Calculated properties

CsScI₃ (P6₃/mmc, no. 194) | r2SCAN+rVV10 | volume of the unit cell (10 atoms) 393.3 Å³
MgPb (Pmma, no. 51) | MACE-MPA-0 (machine-learned potential) | unit cell volume 105.0 Å³ | number of atoms in the cell 4